Calculations on orthorhombic YCuTe2 in #62 with r²SCAN+rVV10 yield an electron density-of-states effective mass of 2.1 m_e, an effective density of states for electrons at room temperature of 7.8e+19 cm⁻³, an energy offset of the second conduction band from the first of 0.00 eV, a hole effective mass mp* of 0.44 m_e, a hole density-of-states effective mass of 0.48 m_e and an effective density of states for holes at room temperature of 8.4e+18 cm⁻³. Calculations on hexagonal hydrogen in #194 with r²SCAN+rVV10 yield an electron density-of-states effective mass of 0.84 m_e, an effective density of states for electrons at room temperature of 1.9e+19 cm⁻³, an energy offset of the second conduction band from the first of 4.70 eV, a hole effective mass mp* of 5.0 m_e, a hole density-of-states effective mass of 20 m_e and an effective density of states for holes at room temperature of 2.3e+21 cm⁻³. With r²SCAN+rVV10, we obtain for rhombohedral NaPbSI in #160 an electron density-of-states effective mass of 1.7 m_e, an effective density of states for electrons at room temperature of 5.8e+19 cm⁻³, an energy offset of the second conduction band from the first of 1.41 eV, a hole effective mass mp* of 1.2 m_e, a hole density-of-states effective mass of 3.4 m_e and an effective density of states for holes at room temperature of 1.6e+20 cm⁻³. With r²SCAN, we obtain for tetragonal DyPaMoO6 in #102 an electron density-of-states effective mass of 6.3 m_e, an effective density of states for electrons at room temperature of 4e+20 cm⁻³, a ΔE to next CB (same spin) of 0.00 eV, a separation between the spin-up and spin-down conduction band minima of 0.74 eV, a hole effective mass mp* of 13 m_e and a hole density-of-states effective mass of 6.6 m_e. Calculations on CaMgSe2 in R3m with r²SCAN yield an electron density-of-states effective mass of 3.5 m_e, an effective density of states for electrons at room temperature of 1.7e+20 cm⁻³, an energy offset of the second conduction band from the first of 1.55 eV, a hole effective mass mp* of 0.53 m_e, a hole density-of-states effective mass of 1.5 m_e and an effective density of states for holes at room temperature of 4.7e+19 cm⁻³. Calculations on hexagonal aluminum monoselenide in #186 with r²SCAN+rVV10 yield an electron density-of-states effective mass of 1.4 m_e, an effective density of states for electrons at room temperature of 4e+19 cm⁻³, an energy offset of the second conduction band from the first of 0.00 eV, a hole effective mass mp* of 0.55 m_e, a hole density-of-states effective mass of 1.5 m_e and an effective density of states for holes at room temperature of 4.8e+19 cm⁻³. With r²SCAN+rVV10, we obtain for K2Mg2BiSb in P4mm an electron density-of-states effective mass of 0.14 m_e, an effective density of states for electrons at room temperature of 1.3e+18 cm⁻³, an energy offset of the second conduction band from the first of 0.13 eV, a hole effective mass mp* of 0.57 m_e, a hole density-of-states effective mass of 3.7 m_e and an effective density of states for holes at room temperature of 1.8e+20 cm⁻³. With r²SCAN+rVV10, we obtain for monoclinic Rb2NpBr4Cl2 in #12 an electron density-of-states effective mass of 7.8 m_e, an effective density of states for electrons at room temperature of 5.5e+20 cm⁻³, a ΔE to next CB (same spin) of 0.00 eV, a separation between the spin-up and spin-down conduction band minima of 0.60 eV, a hole effective mass mp* of 4.7 m_e and a hole density-of-states effective mass of 3.9 m_e. With r²SCAN, we obtain for hexagonal SrHfSi3O9 in #188 an electron density-of-states effective mass of 0.53 m_e, an effective density of states for electrons at room temperature of 9.6e+18 cm⁻³, an energy offset of the second conduction band from the first of 0.75 eV, a hole effective mass mp* of 3.2 m_e, a hole density-of-states effective mass of 7.2 m_e and an effective density of states for holes at room temperature of 4.9e+20 cm⁻³. Calculations on orthorhombic Ba4Ru3O10 in #64 with r²SCAN yield an electron density-of-states effective mass of 10 m_e, an effective density of states for electrons at room temperature of 8.1e+20 cm⁻³, a ΔE to next CB (same spin) of 0.00 eV, a hole effective mass mp* of 6.5 m_e, a hole density-of-states effective mass of 12 m_e and an effective density of states for holes at room temperature of 1e+21 cm⁻³. Calculations on RbBaNbSe4 in P21/m with r²SCAN+rVV10 yield an electron density-of-states effective mass of 1.7 m_e, an effective density of states for electrons at room temperature of 5.5e+19 cm⁻³, an energy offset of the second conduction band from the first of 0.23 eV, a hole effective mass mp* of 1.3 m_e, a hole density-of-states effective mass of 3.4 m_e and an effective density of states for holes at room temperature of 1.5e+20 cm⁻³. With r²SCAN+rVV10, we obtain for Sr2ZnSbP in P21/m an electron density-of-states effective mass of 1.7 m_e, an effective density of states for electrons at room temperature of 5.7e+19 cm⁻³, an energy offset of the second conduction band from the first of 0.00 eV, a hole effective mass mp* of 0.24 m_e, a hole density-of-states effective mass of 0.38 m_e and an effective density of states for holes at room temperature of 5.8e+18 cm⁻³. With r²SCAN+rVV10, we obtain for LiAg2IrF8 in P2/m an electron density-of-states effective mass of 6.4 m_e, an effective density of states for electrons at room temperature of 4.1e+20 cm⁻³, a ΔE to next CB (same spin) of 0.14 eV, a hole effective mass mp* of 13 m_e, a hole density-of-states effective mass of 16 m_e and an effective density of states for holes at room temperature of 1.6e+21 cm⁻³. With r²SCAN+rVV10, we obtain for tetragonal Ba3InSe4Br in #140 an electron density-of-states effective mass of 0.46 m_e, an effective density of states for electrons at room temperature of 7.8e+18 cm⁻³, an energy offset of the second conduction band from the first of 0.40 eV, a hole effective mass mp* of 0.83 m_e, a hole density-of-states effective mass of 0.91 m_e and an effective density of states for holes at room temperature of 2.2e+19 cm⁻³. With r²SCAN, we obtain for SmHP4O12 in P-1 an electron density-of-states effective mass of 0.54 m_e, an effective density of states for electrons at room temperature of 9.8e+18 cm⁻³, an energy offset of the second conduction band from the first of 0.58 eV, a hole effective mass mp* of 18 m_e, a hole density-of-states effective mass of 15 m_e and an effective density of states for holes at room temperature of 1.5e+21 cm⁻³. With r²SCAN+U, we obtain for LiCaCeCl6 in P-31c an electron density-of-states effective mass of 24 m_e, an effective density of states for electrons at room temperature of 2.9e+21 cm⁻³, a ΔE to next CB (same spin) of 0.00 eV, a separation between the spin-up and spin-down conduction band minima of 0.85 eV, a hole density-of-states effective mass of 29 m_e and an effective density of states for holes at room temperature of 4e+21 cm⁻³.